DFT results

At the r²SCAN level, KFeTi2Se5 in P21/m shows a unit cell volume (Z = 2) of 409.9 Å³ and a volume per atom of 22.77 Å³.
According to r²SCAN, Zn5CdSnO8 in Immm has a unit cell volume of 337.9 Å³, a number of formula units Z of 2 and a volume per atom of 11.26 Å³.
At the PBEsol level, La2ScAlO6 in P4/mmm shows a unit cell volume (10 atoms) of 119.0 Å³ and a volume per atom of 11.90 Å³.
According to PBE+D4, CsAgO in I4/mmm has a unit cell volume (24 atoms) of 663.2 Å³.
According to PBEsol, SrMnO3 in Pm-3m (remark: not the ground state) has a unit cell volume of 54.43 Å³ and a number of formula units Z of 1.
According to PBEsol+D3, Ga3P2As in Cm has a unit cell volume (Z = 4) of 505.3 Å³.
According to r²SCAN, PtAg2Au4 in C2/m has a unit cell volume (14 atoms) of 247.1 Å³ and a volume per atom of 17.65 Å³.
According to PBE+U, Na2ScFeF7 in Imma has a unit cell volume of 626.6 Å³ and a number of atoms in the cell of 44.
At the r²SCAN level, Al38VN39 in Cm shows a unit cell volume of 1630 Å³, a number of formula units Z of 2 and a volume per atom of 10.45 Å³.
According to vdW-DF-cx, ZrSiC2 in R3m has a unit cell volume (hexagonal axes) of 161.1 Å³ and a number of formula units Z of 3.
At the PBE level, sinoite (Si2ON2) shows a unit cell volume (20 atoms) of 243.6 Å³.
At the r²SCAN level, NaBiSe2 in R-3m shows a unit cell volume (hexagonal axes) of 321.8 Å³, a number of atoms in the cell of 12 and a volume per atom of 26.82 Å³.
According to MACE-MPA-0+D3(BJ) (machine-learned potential), Ca2AlTaO6 in P4/mmm has a unit cell volume (Z = 1) of 117.0 Å³.
At the HISS level, CdHg3SeTe3 in R3m shows a unit cell volume (hexagonal axes) of 793.3 Å³ and a number of atoms in the cell of 24.
At the SevenNet-l3i5 (machine-learned potential) level, AlGa3O6 in Pm shows a unit cell volume of 103.3 Å³ and a number of formula units Z of 1.
At the PET-OMat-S (machine-learned potential) level, Ba4Zn in I4/m shows a unit cell volume of 508.0 Å³ and a number of atoms in the cell of 10.
According to r²SCAN, HfTi2ZrSi4 in Pmmm has a unit cell volume of 128.4 Å³ and a number of formula units Z of 1.
According to r²SCAN, KMg3AlSi3O10(OH)2 in P1 has a unit cell volume of 249.7 Å³ and a number of formula units Z of 1.
According to PET-MAD-S 1.6 (machine-learned potential), Ti2Pd3 in Cmcm has a unit cell volume (20 atoms) of 308.9 Å³.
According to HSE06, MgHgSi2P4 in I-4 has a unit cell volume of 334.7 Å³ and a number of formula units Z of 2.
At the LDA level, Ti6AlGaC2 in Fm-3m shows a unit cell volume of 549.6 Å³, a number of atoms in the cell of 40 and a volume per atom of 13.74 Å³.
At the r²SCAN level, HfIr3Ga2 in P4/mmm shows a unit cell volume of 89.46 Å³, a number of atoms in the cell of 6 and a volume per atom of 14.91 Å³.
According to r²SCAN+rVV10, C11H11ClN2O6S in P-1 has a unit cell volume (64 atoms) of 620.2 Å³ and a volume per atom of 9.690 Å³.
According to PBEsol, Na2LiGaF6 in Fm-3m has a unit cell volume (Z = 4) of 455.0 Å³ and a volume per atom of 11.38 Å³.